Calculations on chalcopyrite BeSiAs$_2$ [I$\bar{4}$2d] with derived from G₀W₀@HSE06 yield an E$_g$(G0W0) − E$_g$(HSE06) of 0.41 eV.
With derived from G₀W₀@HSE06, we obtain for hexagonal Al(IO$_3$)$_3$ [P6$_3$] an E$_g$(G0W0) − E$_g$(HSE06) of 1.30 eV.